Simulation summary

formula  space group  case  theory  remark  result
non-crystalline Al0.54Na0.25P0.11Si0.1O1.41  -  -  r2SCAN+rVV10  a learned potential made the glass  density 2.674 g/cm3; modulus of elasticity 79.623 GPa; mean cation coordination number 4.581; average bond length d_avg 1.952 Å; formation energy per atom (E_form) -2.927 eV/atom
wurtzite AlN  P63mc  Pd on Al's site  DD-RSH-CAM  -  PL FWHM (300 K, electron capture, initial charge 0) 0.57 eV
L11 PdAg  R-3m  (02-21) surface  DFT (r2SCAN)  -  work function 4.67 eV
monoclinic GaUI6  No. 12  -  r2SCAN+rVV10  -  formation energy per atom -0.77 eV/atom